{"compound": "BaCaAg4Sn4", "space_group": "Cmmm", "method": "HSE06", "unit cell volume [Å³]": 521.4, "number of formula units Z": 2, "volume per atom [Å³]": 26.07}
{"compound": "AlW₂", "space_group": "P4/nmm, #129", "method": "r²SCAN", "volume of the conventional unit cell (6 atoms) [Å³]": 93.18, "volume per atom [Å³]": 15.53}
{"compound": "Ba2SbZnN", "space_group": "P4/mmm", "method": "HISS", "unit-cell volume [Å³]": 141.1, "number of atoms in the cell": 5, "volume per atom [Å³]": 28.22}
{"compound": "Al₂GaN₃", "space_group": "P6₃mc, #186", "method": "LDA", "volume of the unit cell (Z = 2) [Å³]": 126.5}
{"compound": "CoMnSi₃", "space_group": "Pbcn, #60", "method": "r²SCAN", "conventional cell volume (40 atoms) [Å³]": 474.8}
{"compound": "Sc₃Te", "space_group": "Cmcm, #63", "method": "r²SCAN", "volume of the unit cell [Å³]": 379.4, "number of atoms in the cell": 16}
{"compound": "LiH", "space_group": "Fm-3m", "method": "PET-MAD-S 1.6+D3(BJ) (machine-learned potential)", "cell volume V [Å³]": 61.14, "number of formula units Z": 4}
{"compound": "Zn₂CdMgTe₄", "space_group": "P3m1, #156", "method": "PET-OMat-S+D3(BJ) (machine-learned potential)", "unit-cell volume [Å³]": 248.0, "number of formula units Z": 1}